Calculated properties

In3GaN3Sb (P3m1, trigonal), uniaxially strained by +1.5% along [0001], zero transverse strain; rev-vdW-DF2; density of states within about 0.2 eV of the Fermi level: 0.221 states/eV per atom; energy relative to the unstrained cell: 0.536 meV/atom; uniaxial stress, positive in tension: 0.778 GPa
Ta2TiSiC4 (P3m1, trigonal), 20% unlike-species pairs, P3m1 ordering; r²SCAN; volume: 12.9 Å³ per atom
LaYMo2N6 (Pm, monoclinic); PET-OMAD-S (machine-learned potential) (remark: doubtful: the cell is unstable against strain in DFT); shear modulus (Hill average): 44.91 GPa; Young's modulus (Hill average): 117.9 GPa; Poisson's ratio (Hill average): 0.312; longitudinal speed of sound in a polycrystal: 5.584 km/s; transverse speed of sound in a polycrystal: 2.917 km/s; elastic Debye temperature: 386.8 K
Y4N2SeS2 (C2/m, monoclinic), temp. 600 K; r²SCAN; median speed (heat carriers along the best direction): 2.4 km/s; median lifetime (heat carriers along the best direction): 6.5 ps
Cs5Nb2S4Cl9 (Immm, orthorhombic), H interstitial, at the chemical potential limit most favorable to the defect; r2SCAN+rVV10 with HSE06 band edges; formation energy with Fermi level at valence band top (charge +1): 1.03 eV; formation energy with Fermi level at valence band top (charge 0): 1.54 eV; formation energy with Fermi level at valence band top (charge -1): 3.06 eV
Li2CuVS4 (I-42m, tetragonal); r²SCAN; net magnetic moment: 0.00 μB per atom
In7AlSb8 (F-43m, cubic), holes; r2SCAN + spin-orbit coupling (remark: The undoped crystal's own electrons and holes change the coefficient by 10 μV/K or more up to 10¹⁸ per cm³ at 300 K, up to 10¹⁹ at 600 K and up to 10¹⁹ at 900 K, and the second set's often at heavier doping and lower temperature too. Those values, of which some even have their sign reversed, hang on the gap, and on giving electrons and holes the same relaxation time. r2SCAN usually makes a gap too narrow. HSE06 gives these bands a gap of 0.38 eV); Seebeck coefficient at 300 K (doping 1e+18 per cm³): 361 μV/K; Seebeck coefficient at 300 K (doping 1e+19 per cm³): 222 μV/K; Seebeck coefficient at 300 K (doping 1e+20 per cm³): 76 μV/K; Seebeck coefficient at 300 K (doping 1e+21 per cm³): 25 μV/K
ZrNbMo (I4mm, tetragonal); r²SCAN; quadrupole coupling size (Nb): 38.5 MHz; highest NQR line (Nb): 6.42 MHz; field gradient Vzz (Mo): 3.51 ×10²¹ V/m²; field gradient's asymmetry (Mo): 0.00; quadrupole coupling size (Mo): 1.87 MHz; highest NQR line (Mo): 0.561 MHz